Computed values

Ba3ZnO [Pm-3m] by r²SCAN+rVV10 -> shortest Ba–O bond length 2.71 Å, shortest Ba–Zn bond length 3.84 Å
Ti2Ru3Ni2Al3 [C2/m] by r²SCAN+rVV10 -> atomic volume 13 Å³/atom
pyrochlore Pb2Ir2O7 by r²SCAN + spin-orbit coupling -> hole-band spin splitting 0.00 meV, α (VB spin splitting) 0.00 eV Å, SOC-induced conduction-band spin splitting 0.00 meV, conduction-band spin-splitting coefficient α 0.00 eV Å
Sc4RuGa3 [P4/mmm, No. 123] by r²SCAN -> heat of formation -0.7 eV atom⁻¹